| Compound | Symmetry | Case | Functional | Result |
|---|---|---|---|---|
| La₂AsSb | - | (110) thin film, about 9 Å thick ({100} on the underlying cubic axes), with Y for the outermost La | DFT-PBEsol | mean distance to the nearest neighbour 2.981 Å; height between the outermost atoms 6.451 Å; distance from a replaced site to the nearest atom of the rest of the film 2.810 Å |
| Mo3Ni2Si3 | Cmcm | (130) surface, no spin | DFT-r2SCAN | surface energy 1.73 J/m² |
| RbCoNpSe3 | P21/m | - | r²SCAN+rVV10 | nearest neighbours (Co–Se) 2.46 Å; nearest neighbours (Np–Se) 2.84 Å; nearest neighbours (Rb–Se) 3.44 Å |
| P4/nmm CaHBr(001) on F-43m InP(100) | - | - | r²SCAN+rVV10 | work of separation 0.210 J/m²; shortest distance across 3.37 Å; interface dipole -0.261 eV |
| La₂Ag₄ZnAl₃ | P4̄m2, tetragonal | - | DFT-r2SCAN | states at the Fermi level 0.71 per eV per atom |
| MnZnCl₂ | C2/m, monoclinic | - | DFT-r2SCAN | volume 26.9 Å³ per atom |
| ScPSe4 | P21 | - | DFT-r2SCAN | calculated Kane energy of the transition across the least direct gap 0.06 eV |
| Ca2AlGeP | P21/m | - | DFT-r2SCAN | band centre from the valence band top (filled shells, P 3p) -2.24 eV |